Q: What does DFT (r2SCAN) give for Cs3W2N5 [P-3m1]?
A: The volume of the conventional unit cell is 280.1 Å³ and the number of atoms in the cell is 10.

Task: estimate the rev-vdW-DF2 result for HfCl₂F₂ [P2/c].
Answer: cell volume (10 atoms) 231.2 Å³ and volume per atom 23.12 Å³

Task: estimate the r²SCAN+D3(BJ)-ATM result for HgTi [P4/nmm].
Answer: cell volume (Z = 2) 74.95 Å³

Task: estimate the DFT (r2SCAN) result for P2S2Te [I4/mmm].
Answer: cell volume (10 atoms) 200.1 Å³

Task: estimate the r²SCAN+rVV10 result for PbCa₂I₆ [P-31m].
Answer: volume of the conventional unit cell 373.3 Å³ and number of formula units Z 1

Task: estimate the SevenNet-0 (machine-learned potential) result for MgHg2S2Se [P3m1].
Answer: unit cell volume 324.0 Å³ and number of atoms in the cell 12

Q: What does HISS give for Mg6NiPtPd4 [I4/mmm]?
A: The unit cell volume (24 atoms) is 369.4 Å³.

Q: What does MACE-MPA-0 (machine-learned potential) give for AlInPAs [R3m]?
A: The cell volume (hexagonal axes, 12 atoms) is 296.9 Å³.

Task: estimate the DFT (r2SCAN) result for Sn₃CuZr₅ [P6₃/mcm].
Answer: cell volume V 380.3 Å³ and number of atoms in the cell 18

Task: estimate the HSE06+D3 result for C10H8I2N2Pt [C2/c].
Answer: cell volume 1221 Å³, number of atoms in the cell 92 and volume per atom 13.27 Å³

Task: estimate the DFT-PBEsol result for half-Heusler MgPtSb [F-43m].
Answer: unit-cell volume (12 atoms) 247.3 Å³

Q: What does SevenNet-0 (machine-learned potential) give for MnGeN₂ [P3m1] (remark: not the ground state)?
A: The unit cell volume is 48.68 Å³, the number of atoms in the cell is 4 and the volume per atom is 12.17 Å³.